compound; symmetry; system; theory; remark; result
cesium hexafluoroaluminate (Cs3AlF6); R-3; -; r²SCAN shifted to the HSE06 gap; -; "long-wavelength index of refraction 1.49; high-frequency dielectric constant ε∞ 2.22; refractive index n (λ = 589 nm) 1.50; Δn (long-wavelength limit) 0.000; optical anisotropy Δn (589 nm) 0.000; Abbe number 91"
Y3Ni8Ag; Cm; neutral Y vacancy (V_{Y}) (next to 1 Ag, 12 Ni and 3 Y), 36-atom supercell, elemental reference states; DFT-LDA; doubtful: it includes the strain energy of another functional's geometry; formation energy 3.1 eV
Sr2Ni3Ge2; Pmma; -; r2SCAN meta-GGA; -; "Sr 4d PDOS at EF (states/eV/Sr atom) 0.31; Ni 3d PDOS at EF (states/eV/Ni atom) 0.77; Ge 4s PDOS at EF (states/eV/Ge atom) 0.017; Ge 4p PDOS at EF (states/eV/Ge atom) 0.47"
InSiPS; Pmn21; -; r²SCAN+rVV10; -; incompressibility 45 GPa
LiTl3V2Cl9; C2/m; -; r²SCAN+U shifted to the HSE06 gap; -; "long-wavelength index of refraction 2.64; high-frequency dielectric constant ε∞ 6.97; refractive index n (λ = 589 nm) 2.01; Δn (long-wavelength limit) 1.541; optical anisotropy Δn (589 nm) 0.293; optical absorption edge at 1 μm⁻¹ (direct transitions only) 0.69 eV"
Mn3PtO8; R-3m; -; r²SCAN+U+rVV10; -; "EFG Vzz (Mn) 2.11 ×10²¹ V/m²; η of the EFG at Mn 0.37; Mn quadrupolar coupling magnitude 16.9 MHz; highest Mn NQR frequency 4.94 MHz"
Na(O2)2; P4/mbm; -; r2SCAN meta-GGA; -; "m*_DOS (electrons) 16 mₑ; CB effective density of states at 300 K 1.5e+21 cm⁻³; energy of the next same-spin conduction band above the lowest conduction band 0.00 eV; effective mass (holes) 8.7 mₑ; DOS effective mass m*_DOS (holes) 15 mₑ; effective valence band density of states (300 K) 1.4e+21 cm⁻³"
Ag3BiSe3; R-3; -; r²SCAN+rVV10; -; "shear modulus G 17.3 GPa; modulus of elasticity 45.1 GPa; transverse contraction ratio 0.30; ρ 7.62 g/cm3; incompressibility K 37.3 GPa; A^U 1.5"
SrAg3Au9; C2/m; -; r2SCAN meta-GGA; -; "Sr 4d PDOS at EF (states/eV/Sr atom) 0.25; Ag 4d PDOS at EF (states/eV/Ag atom) 0.045; Au 5d PDOS at EF (states/eV/Au atom) 0.057"
(In2O3)0.493(SiO2)0.328(GeO2)0.179 glass; -; -; r²SCAN+rVV10; a learned potential made the glass; "ε∞ 3.64; static dielectric constant κ 12.6"
InAl5As3P3; P3m1; -; PBEsol+D3(BJ); -; average volume per atom 22 Å^3/atom
ZrAuZn2; F-43m; -; r²SCAN+rVV10+SOC; -; calculated VBM–CBM gap 0.0 eV